First-principles data

Crystal  Space group  Method  Result
Mo2Te3Se  P3m1  the study of doping limits (r2SCAN+rVV10, against HSE06's band edges)  n-type doping limit below the conduction-band bottom -0.99 eV
quaternary Heusler TiFeCoAl  -  the study of doping limits (r2SCAN, against HSE06's band edges)  n-type doping limit below the conduction-band bottom 0.82 eV; p-type doping limit above the valence-band top 0.38 eV
Zn2GeTe4  I-42m  the study of doping limits (r2SCAN+rVV10, against HSE06's band edges)  n-type doping limit below the conduction-band bottom 0.082 eV; p-type doping limit above the valence-band top 0.10 eV
AgZnGaTe3  Cm  the study of doping limits (r2SCAN, against HSE06's band edges)  n-type doping limit below the conduction-band bottom 0.33 eV; p-type doping limit above the valence-band top -0.21 eV; higher doping limit 0.33 eV
Ag2HgGeTe2Se2  C2  the study of doping limits (r2SCAN, against HSE06's band edges)  n-type doping limit below the conduction-band bottom -0.156 eV; p-type doping limit above the valence-band top 0.13 eV
dilithium oxalate  P2_1/c  the study of doping limits (r2SCAN, against HSE06's band edges)  n-type doping limit below the conduction-band bottom 1.39 eV; p-type doping limit above the valence-band top 1.86 eV